First-principles data

## barium calcium palladium oxide Ba<sub>2</sub>CaPdO<sub>6</sub> [Fm-3m]
r2SCAN results
O NQR frequency ν<sub>NQR</sub> (highest line): 1.63 MHz

## radium zirconium tin oxide Ra<sub>2</sub>ZrSnO<sub>6</sub> [Fm-3m]
r2SCAN results
O NQR frequency ν<sub>NQR</sub> (highest line): 1.08 MHz